DFT results

1. tetragonal CuCo2Ti8C8 in I4/mmm: r2SCAN unit-cell volume 397.9 Å³, number of atoms in the cell 38
2. orthorhombic Zr4BC in Imma: r2SCAN unit-cell volume 436.6 Å³, number of formula units Z 4
3. Ba6Se3TeS2 in C2/m: HSE06 unit-cell volume (24 atoms) 875.7 Å³
4. hexagonal GaTi4C2S in P-6m2: r2SCAN+D3(BJ)-ATM unit-cell volume 103.4 Å³, number of atoms in the cell 8
5. B1 CaTe: vdW-DF2 unit-cell volume 276.0 Å³, number of atoms in the cell 8
6. CsTi9C6O6 in C2/m: r2SCAN unit-cell volume (Z = 2) 577.7 Å³
7. orthorhombic GaY in Cmcm: r2SCAN+rVV10 unit-cell volume (8 atoms) 189.2 Å³
8. tetragonal Nb5Ta2 in I4/mmm: r2SCAN unit-cell volume 252.2 Å³, number of atoms in the cell 14, volume per atom 18.02 Å³